{"compound": "Y2MgCo5B2", "space_group": "P4/mbm, No. 127", "method": "DFT (r2SCAN)", "states at the Fermi level per eV per atom of its element (Y 4d)": 0.44, "states at the Fermi level per eV per atom of its element (Co 3d)": 0.53, "states at the Fermi level per eV per atom of its element (B 2p)": 0.21}
{"compound": "Sr3Ni3Ga4", "space_group": "R3m", "method": "DFT (r2SCAN)", "states at the Fermi level per eV per atom of its element (Sr 4d)": 0.18, "states at the Fermi level per eV per atom of its element (Ni 3d)": 0.26, "states at the Fermi level per eV per atom of its element (Ga 4s)": 0.021, "states at the Fermi level per eV per atom of its element (Ga 4p)": 0.22}
{"compound": "Ba4CaMg", "space_group": "P4/mmm, No. 123", "method": "DFT (r2SCAN)", "states at the Fermi level per eV per atom of its element (Ba 5d)": 0.94, "states at the Fermi level per eV per atom of its element (Ca 3d)": 0.52}
{"compound": "Mg6In12Sn", "space_group": "R-3m, No. 166", "method": "DFT (r2SCAN)", "states at the Fermi level per eV per atom of its element (In 5s)": 0.13, "states at the Fermi level per eV per atom of its element (In 5p)": 0.42, "states at the Fermi level per eV per atom of its element (Sn 5s)": 0.091, "states at the Fermi level per eV per atom of its element (Sn 5p)": 0.43}
{"compound": "Y11Mg9Cu4", "space_group": "Cmmm", "method": "DFT (r2SCAN)", "states at the Fermi level per eV per atom of its element (Y 4d)": 1.24, "states at the Fermi level per eV per atom of its element (Cu 3d)": 0.056}
{"compound": "Ta4NbMo3", "space_group": "Pmmm, No. 47", "method": "DFT (r2SCAN)", "states at the Fermi level per eV per atom of its element (Ta 5d)": 0.65, "states at the Fermi level per eV per atom of its element (Nb 4d)": 1.34, "states at the Fermi level per eV per atom of its element (Mo 4d)": 0.80}
{"compound": "CaPt5Sb", "space_group": "R-3, No. 148", "method": "DFT (r2SCAN)", "states at the Fermi level per eV per atom of its element (Ca 3d)": 0.16, "states at the Fermi level per eV per atom of its element (Pt 5d)": 0.79, "states at the Fermi level per eV per atom of its element (Sb 5s)": 0.061, "states at the Fermi level per eV per atom of its element (Sb 5p)": 0.39}
{"compound": "In2Ga2Sn", "space_group": "P4/mbm, No. 127", "method": "DFT (r2SCAN)", "states at the Fermi level per eV per atom of its element (In 5s)": 0.13, "states at the Fermi level per eV per atom of its element (In 5p)": 0.25, "states at the Fermi level per eV per atom of its element (Ga 4s)": 0.088, "states at the Fermi level per eV per atom of its element (Ga 4p)": 0.27, "states at the Fermi level per eV per atom of its element (Sn 5s)": 0.097, "states at the Fermi level per eV per atom of its element (Sn 5p)": 0.39}
{"compound": "rutile RhO2", "method": "DFT (r2SCAN)", "states at the Fermi level per eV per atom of its element (Rh 4d)": 0.65, "states at the Fermi level per eV per atom of its element (O 2p)": 0.32}
{"compound": "Li3Pb", "space_group": "Fm-3m, No. 225", "method": "DFT (r2SCAN)", "states at the Fermi level per eV per atom of its element (Pb 6s)": 0.018, "states at the Fermi level per eV per atom of its element (Pb 6p)": 1.07}
{"compound": "Y3PtAu2In3", "space_group": "P-62m", "method": "DFT (r2SCAN)", "states at the Fermi level per eV per atom of its element (Y 4d)": 0.60, "states at the Fermi level per eV per atom of its element (Pt 5d)": 0.14, "states at the Fermi level per eV per atom of its element (Au 5d)": 0.057, "states at the Fermi level per eV per atom of its element (In 5s)": 0.023, "states at the Fermi level per eV per atom of its element (In 5p)": 0.37}
{"compound": "ScZr14Ta", "space_group": "Amm2, No. 38", "method": "DFT (r2SCAN)", "states at the Fermi level per eV per atom of its element (Sc 3d)": 0.86, "states at the Fermi level per eV per atom of its element (Zr 4d)": 1.04, "states at the Fermi level per eV per atom of its element (Ta 5d)": 0.79}